{"compound": "Ag1 Pd3 Pt6", "space_group": "P-3m1", "method": "r²SCAN", "G-modulus [GPa]": 55.9, "tensile modulus [GPa]": 155, "Poisson's ratio σ": 0.38, "D_calc [g/cm^3]": 17.3, "bulk modulus under hydrostatic loading [GPa]": 218, "A^U": 0.93}
{"compound": "Au1 Pt3 S4", "space_group": "Cmmm", "method": "r²SCAN", "G-modulus [GPa]": 26, "tensile modulus [GPa]": 74}
{"compound": "Ga1 Ge1 Se1", "space_group": "P-3m1", "method": "r²SCAN+D4", "G-modulus [GPa]": 23, "tensile modulus [GPa]": 57}
{"compound": "Mg4 Pt5 Y1", "space_group": "P4/mmm", "method": "r²SCAN", "G-modulus [GPa]": 28.1, "tensile modulus [GPa]": 78.4, "Poisson's ratio σ": 0.40, "D_calc [g/cm^3]": 11.5, "bulk modulus under hydrostatic loading [GPa]": 126, "A^U": 24}
{"compound": "La4Cu3O4Se4", "space_group": "I-42m", "method": "r²SCAN", "G-modulus [GPa]": 37.9, "tensile modulus [GPa]": 97.4, "Poisson's ratio σ": 0.28, "D_calc [g/cm^3]": 6.52, "bulk modulus under hydrostatic loading [GPa]": 72.3, "A^U": 0.62}
{"compound": "Co2 Y2 Zn1", "space_group": "Immm", "method": "r²SCAN", "G-modulus [GPa]": 31, "tensile modulus [GPa]": 82}
{"compound": "Ni1 O6 Pb1 Sr3", "space_group": "R-3c", "method": "r²SCAN+U", "G-modulus [GPa]": 60.3, "tensile modulus [GPa]": 153, "Poisson's ratio σ": 0.27, "D_calc [g/cm^3]": 6.70, "bulk modulus under hydrostatic loading [GPa]": 110, "A^U": 0.41}
{"compound": "Fe1 Ni1 Si2", "space_group": "Cm", "method": "r²SCAN", "G-modulus [GPa]": 114, "tensile modulus [GPa]": 290, "Poisson's ratio σ": 0.27, "D_calc [g/cm^3]": 6.52, "bulk modulus under hydrostatic loading [GPa]": 203, "A^U": 0.62}